PET-OMAD-S (machine-learned potential) gives MnP-type VAs (Pnma) a cell volume V of 117.7 Å³ and a number of formula units Z of 4. PBEsol predicts that TaNb6Ag (Pm-3, #200) has a cell volume V of 141.2 Å³ and a number of formula units Z of 1. SevenNet-l3i5 (machine-learned potential) gives Ru2Al (P-3m1, #164) (remark: not the ground state) a cell volume V of 83.46 Å³ and a number of atoms in the cell of 6. PET-OMat-S (machine-learned potential) predicts that UIr3B2 (P6/mmm) has a cell volume V (6 atoms) of 81.61 Å³ and a volume per atom of 13.60 Å³. HSE06 predicts that CuAgAu2Ga4O8 (C2/m) has a cell volume V (Z = 2) of 376.8 Å³ and a volume per atom of 11.78 Å³. PET-OMat-S (machine-learned potential) gives CoPdNi2In (P3m1, #156) a cell volume V (5 atoms) of 74.52 Å³ and a volume per atom of 14.90 Å³. PBEsol predicts that YRuP (P-62m, #189) has a cell volume V of 148.3 Å³ and a number of formula units Z of 3. PBEsol predicts that TaWN2 (P-6m2, #187) has a cell volume V of 41.46 Å³, a number of atoms in the cell of 4 and a volume per atom of 10.36 Å³.